1. PbAl₂S₄ (space group Cccm): r²SCAN elastic constant C11 127 GPa, elastic constant C12 20.4 GPa, elastic constant C13 23.2 GPa, elastic constant C22 54.6 GPa, elastic constant C23 21.9 GPa, elastic constant C33 68.4 GPa
2. Rb₄SrCl₆ (space group R3̄c): HSE calculated bandgap energy 6.40 eV
3. Cr₂Ni₉Sn (space group P4/mmm): r²SCAN Js 0.36 T, spin polarization at EF 80 %
4. film of orthorhombic Ag₂SO₄ (111) on cubic MgO (100): r2SCAN+rVV10 work of separation 0.713 J m-2, d_min (film–substrate) 2.13 Å, interfacial dipole 0.373 eV
5. Pb4I7Br (space group P3m1): r2SCAN+rVV10 centre of gravity of the occupied Br 4p states with respect to the top of the valence band -2.14 eV
6. elpasolite Cs₂KGaF₆: GGA-PBEsol calculated bandgap energy 6.17 eV
7. Pt₅Au₃ (space group Pmmm): r²SCAN (ρλ)_max (worst transport axis) 10.2 ×10⁻¹⁶ Ω m²
8. spinel cadmium chromium selenide (space group Fd3̄m): revPBE+D3 (remark: D3 may have made this false) effective isotropic shear modulus μ 22.0 GPa, isotropic Young's modulus 60.4 GPa, isotropic transverse contraction ratio 0.370, stiffness matrix element C11 94.0 GPa, stiffness matrix element C12 69.6 GPa, stiffness matrix element C13 69.6 GPa